First-principles data

compound; space group; functional; (1/ρ)(dρ/dT) at 300 K [% per K]; electrical resistivity at 77 K [μΩ cm]; 8 nm wire resistivity at 300 K along the best of three axes [μΩ cm]; 300 K current-weighted mean free path of conduction electrons [nm]; transport relaxation time τtr (Drude model, 300 K) [fs]; electron thermal conductivity ke at 300 K (WF law) [W m⁻¹ K⁻¹]
NdMg₁₂; I4/mmm, tetragonal; DFT (r2SCAN); 0.37; 1.9; 17; 17; 21; 58
LaPdSb₂; P4/nmm, tetragonal; PBEsol with spin–orbit coupling; 0.34; 24; 100; 2.4; 3.7; 6.9
BaZn₃; Pmmn, orthorhombic; DFT (r2SCAN); 0.34; 9.4; 40; 3.9; 5.9; 17
ThPd₂Si₂; I4/mmm, tetragonal; PBEsol with spin–orbit coupling; 0.36; 3.1; 22; 8.1; 12; 41
In₂BiTe; R3̄m, rhombohedral; PBEsol with spin–orbit coupling; 0.34; 6.9; 47; 5.5; 5.1; 24
ScZnGe; P6₃/mmc, hexagonal; DFT (r2SCAN); 0.37; 4.6; 57; 13; 25; 23
Ti₂SnC MAX phase; -; PBEsol with spin–orbit coupling; 0.42; 1.3; 21; 11; 18; 54